Computed values

Q: What does DFT-LDA give for tetragonal SrYSi (space group I4/mmm)?
A: The N(E) within ~0.2 eV of EF is 0.400 states/eV per atom.

Task: estimate the r²SCAN-L result for tetragonal Ag2CuInS4 (space group I-42m) (+0.8% equibiaxial strain in (001)) (remark: doubtful: the average over energy may be far from the value at the Fermi level itself, and can even change the other way).
Answer: N(E) within ~0.2 eV of EF 0.741 states/eV per atom

Task: estimate the r²SCAN result for CoNiPd2 (space group P-6m2) (remark: doubtful: two programs disagree under PBEsol).
Answer: N(E) within ~0.2 eV of EF 0.977 states/eV per atom

Task: estimate the GGA-PBEsol result for trigonal CoCu (space group P-3m1) (at 10 GPa).
Answer: N(E) within ~0.2 eV of EF 0.732 states/eV per atom, spin polarization near the Fermi level -55.10 %, maximum local spin moment 1.586 Bohr magnetons, E_MAE (easy axis > 0) 0.024 meV/atom, magnetocrystalline anisotropy energy per unit volume (positive values favor an easy axis) 0.371 MJ/m³ and orbital magnetic moment μL of the most magnetic species 0.066 Bohr magnetons

Task: estimate the r²SCAN+SOC result for the (110) facet of cubic MgCu2In (space group Fm-3m) (11.1-Å-thick slab).
Answer: N(E) within ~0.2 eV of EF 0.285 states/eV per atom

Q: What does r²SCAN-L give for Ni3AlSn2 (space group P4/mmm) (at 2.5 GPa)?
A: The N(E) within ~0.2 eV of EF is 0.335 states/eV per atom.

Task: estimate the r²SCAN result for orthorhombic SrNiGe2 (space group Cmcm) (+1.2% equibiaxial strain in (010)).
Answer: N(E) within ~0.2 eV of EF 0.508 states/eV per atom, E(ε) − E(0) 1.858 meV/atom and mean in-plane stress (negative in compression) 1.323 GPa

Task: estimate the r²SCAN result for the (110) facet of tetragonal RhPtNiAl3 (space group P4mm) (6.2-Å-thick slab).
Answer: N(E) within ~0.2 eV of EF 0.451 states/eV per atom

Task: estimate the TPSS result for Bi2SnTe (space group I-42d).
Answer: N(E) within ~0.2 eV of EF 0.594 states/eV per atom

Task: estimate the DFT-LDA result for the (10-10) facet of hexagonal Sc3Cu3SiGe2 (space group P-62m) (16.7-Å-thick slab).
Answer: N(E) within ~0.2 eV of EF 0.293 states/eV per atom

Task: estimate the AM05 result for tetragonal Ta4TiW5 (space group P4/mmm).
Answer: N(E) within ~0.2 eV of EF 0.919 states/eV per atom

Task: estimate the r²SCAN+rVV10 result for rhombohedral SiZrCN (space group R3m).
Answer: N(E) within ~0.2 eV of EF 0.274 states/eV per atom and Fermi velocity averaged over the Fermi surface 6.177 10⁵ m/s

Task: estimate the HSE result for tetragonal La2AsSe (space group P4/mmm).
Answer: N(E) within ~0.2 eV of EF 0.286 states/eV per atom and Fermi velocity averaged over the Fermi surface 8.825 10⁵ m/s

Q: What does mBEEF give for rhombohedral Sc2SbS (space group R3m)?
A: The N(E) within ~0.2 eV of EF is 0.591 states/eV per atom and the Fermi velocity averaged over the Fermi surface is 3.369 10⁵ m/s.

Task: estimate the r²SCAN result for tetragonal ScPt5Sb (space group P4/mmm) (uniaxially strained by +3.6% along [100], zero transverse strain).
Answer: N(E) within ~0.2 eV of EF 0.163 states/eV per atom, E(ε) − E(0) 17.38 meV/atom and longitudinal stress in uniaxial tension (+) or compression (−) 8.658 GPa

Task: estimate the BEEF-vdW result for Cu2In (space group R3m) (on the lattice of Ag2In).
Answer: N(E) within ~0.2 eV of EF 0.401 states/eV per atom, intraband plasma frequency ωp (isotropic average) 7.813 eV, ωp (basal plane) 8.140 eV, c-axis Drude plasma frequency 7.113 eV, direction-averaged resistivity scaling figure of merit (ρ0λ) 9.346 10⁻¹⁶ Ω m² and bulk resistivity × MFP, basal plane 8.536 10⁻¹⁶ Ω m²